DFT results

## Zn2SnGeN4 (space group Pmn2_1)
DFT-r2SCAN results
net magnetic moment: 0.00 μB/formula unit

## ReN2 (rhenium dinitride) (space group Fd-3m)
DFT-r2SCAN results
net magnetic moment: 0.00 μB/formula unit

## Ti12CoIn3 (space group P4/mmm)
DFT-r2SCAN results
net magnetic moment: 15.55 μB/formula unit

## CaCo2Ge2O8 (space group Cc)
PBE+U results
remark: another spin order may be lower
net magnetic moment: 8.00 μB/formula unit

## VS2 (vanadium disulfide) (space group R-3m)
DFT (LDA) results
net magnetic moment: 0.00 μB/formula unit

## Li2NiMnO4 (space group P1)
r2SCAN+U results
net magnetic moment: 3.00 μB/formula unit

## Cr4MnCoC2 (space group Pmn2_1)
DFT-PBE results
net magnetic moment: 0.00 μB/formula unit

## PCl5 (phosphorus pentachloride) (space group P6_3/mmc)
r2SCAN+D4 results
net magnetic moment: 0.00 μB/formula unit